First-principles data

Q: What does hybrid DFT (HSE06) give for Mg3LuAl2N3O3 in C2/m?
A: The mean electron mass is 0.29 m_e.

Task: estimate the r2SCAN+rVV10 with HSE06 band edges result for a Cl vacancy in BaPtCl6 in C2/c (Wyckoff site 8f, x = 0.02, y = 0.19, z = 0.95, chemical potentials fixed by the decomposition phases).
Answer: formation energy with Fermi level in mid gap 1.00 eV